Computed values

Q: What does r2SCAN give for RbNa₂AgO₂ (Pnnm)?
A: The proportion of the phonon thermal conductivity due to interband tunnelling at room temperature in r2SCAN is 11 %, the lattice thermal conductivity anisotropy ratio κ_max/κ_min at room temperature (BTE, r2SCAN) is 1.40, the minimum principal component of κph(300 K) from the BTE at the r²SCAN level is 1.57 W/mK, the mean phonon Γ/ω (r2SCAN, 300 K) is 3.9 %, the phonon thermal conductivity κph in the direction where it is highest, from the Boltzmann equation with r2SCAN at room temperature is 2.20 W/mK and the phonon mean free path at which the normalized cumulative κL reaches 0.5 (BTE with r2SCAN, T = 300 K) is 7.6 nm.